Computed values

Mg2IrPd (P4/mmm) by r2SCAN meta-GGA -> maximum ρλ over the transport axes 14.4 ×10⁻¹⁶ Ω m²
Ba₃GaIn (C2/m) by r2SCAN meta-GGA -> maximum ρλ over the transport axes 184 ×10⁻¹⁶ Ω m², spin polarisation of the current -16 %
NiPd4Au3 (I4/mmm) by r2SCAN meta-GGA -> maximum ρλ over the transport axes 12.6 ×10⁻¹⁶ Ω m², spin polarisation of the current 32 %
CaLaNi (Cmcm) by r2SCAN meta-GGA -> maximum ρλ over the transport axes 24.9 ×10⁻¹⁶ Ω m²